## rhombohedral NiSnBr₆ [R3, no. 146]
rev-vdW-DF2 results
remark: another spin order may be lower
total magnetic moment per formula unit: 2.0 μB

## tetragonal UCuSb₂ [P4/nmm, no. 129]
DFT-HSE06 results
remark: another spin order may be lower
total magnetic moment per formula unit: 2.39 μB

## tetragonal Pr₂Ni₃As₄ [P4̄m2, no. 115]
DFT-r2SCAN results
remark: 4f moments left out
total magnetic moment per formula unit: 0.00 μB

## cubic Co₃Rh₄Ga [Im3̄m, no. 229]
DFT-r2SCAN results
total magnetic moment per formula unit: 9.78 μB

## tetragonal TaMn₃Ni₁₂ [P4/mmm, no. 123]
DFT-r2SCAN results
total magnetic moment per formula unit: 16.38 μB

## monoclinic ScIrO₄ [P2/c, no. 13]
DFT-r2SCAN results
total magnetic moment per formula unit: 0.00 μB

## tetragonal ScNbFe₂SiP [P4/nmm, no. 129]
DFT-r2SCAN results
total magnetic moment per formula unit: 0.00 μB

## orthorhombic Na₄TiSe₄ [Pnma, no. 62]
r²SCAN+rVV10 results
total magnetic moment per formula unit: 0.00 μB

## monoclinic ScMgHfZr₃ [P2₁/m, no. 11]
DFT-r2SCAN results
total magnetic moment per formula unit: 0.00 μB

## FePd2Be3 [P4/mmm]
DFT-r2SCAN results
remark: the magnetic order is undecided
total magnetic moment per formula unit: 2.25 μB

## trigonal Ti₂WPt₃ [P3m1, no. 156]
DFT-PBEsol results
remark: another spin order may be lower
total magnetic moment per formula unit: 0.58 μB

## GdHfH4 [P4/mmm]
DFT-r2SCAN results
total magnetic moment per formula unit: 7.13 μB

## hexagonal AgZn₃ [P6₃/mmc, no. 194]
DFT-r2SCAN results
total magnetic moment per formula unit: 0.00 μB

## hexagonal Ti₂S₃ [P6₃/mmc, no. 194]
r²SCAN+rVV10 results
remark: the magnetic order is undecided
total magnetic moment per formula unit: 0.00 μB

## rhombohedral CsRbK₂CuAs₂ [R3m, no. 160]
DFT-r2SCAN results
remark: another spin order may be lower
total magnetic moment per formula unit: 1.00 μB

## triclinic LiVPO₃F₄ [P1, no. 1]
r²SCAN+U results
remark: the magnetic order is undecided
total magnetic moment per formula unit: 1.0 μB

## ZrBeB4 [Cmmm]
DFT-r2SCAN results
total magnetic moment per formula unit: 0.00 μB

## K2NiF4-type K₂MgF₄
DFT-HSE06 results
total magnetic moment per formula unit: 0.00 μB

## tetragonal Mn₄CoIr₃ [I4/mmm, no. 139]
DFT (LDA) results
remark: another spin order may be lower
total magnetic moment per formula unit: 15.40 μB

## Ni11Ge3Se2 [I4/mmm]
r²SCAN+rVV10 results
remark: the magnetic order is undecided
total magnetic moment per formula unit: 0.00 μB

## tetragonal AgIn₃Sb₂Te₂ [P4̄m2, no. 115]
HSE06+D3 results
total magnetic moment per formula unit: 0.00 μB

## orthorhombic TaVGe₂ [Immm, no. 71]
DFT-r2SCAN results
total magnetic moment per formula unit: 0.00 μB

## LuIrS3 [Pnma]
r²SCAN+rVV10 results
total magnetic moment per formula unit: 0.00 μB

## cubic VGaF₃ [Pm3̄m, no. 221]
r²SCAN0 results
total magnetic moment per formula unit: 0.00 μB